Calculated properties

Compound & Symmetry & Case & Theory & Result \\
\hline
K₄Li₂AlGaP₄ & I222 & under 2 GPa pressure & HSE & distance from gallium to the furthest atom in its first coordination sphere 2.420 angstrom; change in cell volume -5.546 % \\
ZnTe & - & Zn_Te center, in the growth environment that most promotes this defect & r2SCAN+rVV10 with HSE06 band edges & defect formation energy of the +2 charge state for EF at the valence band edge 1.19 eV; defect formation energy of the +1 charge state for EF at the valence band edge 1.77 eV; defect formation energy of the 0 charge state for EF at the valence band edge 2.67 eV; defect formation energy of the -1 charge state for EF at the valence band edge 3.95 eV; defect formation energy of the -2 charge state for EF at the valence band edge 5.78 eV; defect formation energy of the -3 charge state for EF at the valence band edge 8.51 eV \\